DFT results

SrTe3 [P-421m] by B1WC → calculated direct gap Eg,dir 1.706 eV
Bi12GeO20 [I23], Pb_Bi defect by HSE06 → ε(1+/1-) − Ev 0.99 eV, Ec − ε(1+/1-) 2.63 eV
K2WBr4F2 [C2/m] by HSE06 → max abs(m) in W atomic spheres 0.84 μ_B
ScC [Pnma], (010) surface by r2SCAN → surface energy γ 2.15 J m⁻²
YFe2Si2B [P4/mmm] by r2SCAN → spontaneous magnetization 0.48 T, P(EF) -32 %
VMo2Ge [P42/mmc] by r2SCAN → V 3d orbital occupancy per atom 4.0, DOS-weighted average of E − EF over occupied V 3d states -1.83 eV, Mo 4d orbital occupancy per atom 5.3, DOS-weighted average of E − EF over occupied Mo 4d states -2.91 eV, Ge 4s orbital occupancy per atom 1.3, DOS-weighted average of E − EF over occupied Ge 4s states -10.13 eV
CaLa2YRh [P4/mmm] by r2SCAN → number of electrons per f.u. not assigned to any atom 0.09
Y4SbAs2Se [P2/m] by r2SCAN+rVV10 → ΔHf -1.81 eV atom⁻¹